Calculated properties

[DFT-r2SCAN] TaNi4Pt (F-43m): magnetic moment per formula unit = 0.85 μB
[DFT-r2SCAN] orthorhombic RuZn3H (No. 74): magnetic moment = 0.00 μB per formula unit
[DFT-r2SCAN] orthorhombic Mn2CoSn3 (No. 65): magnetic moment = 8.10 μB per formula unit
[DFT-r2SCAN] tetragonal Mn2GeSn (No. 123) (remark: not the ground state): magnetic moment per formula unit = 5.35 μB
[DFT-r2SCAN] hexagonal YFeCo3B (No. 191): net magnetic moment = 0.00 μB per formula unit
[r²SCAN+U] orthorhombic AgFeF4 (No. 63): magnetic moment = 0.00 μB per formula unit
[r²SCAN+rVV10] cubic CoTe3 (No. 204): net magnetic moment = 1.50 μB/formula unit
[DFT-PBEsol] rhombohedral GdYPt2Bi2 (No. 160) (remark: another spin order may be lower): magnetic moment = 7.00 μB/formula unit
[DFT-r2SCAN] tetragonal Ag3SbO4 (No. 91): net moment = 0.00 μB/formula unit
[rev-vdW-DF2] Bi2Te2S (P-3c1): total magnetic moment per formula unit = 0.00 μB
[DFT-r2SCAN] orthorhombic GdNiSi (No. 62): total spin moment per formula unit = 0.00 μB
[r²SCAN+rVV10] tetragonal BaCaTe2 (No. 141): magnetic moment = 0.00 μB/formula unit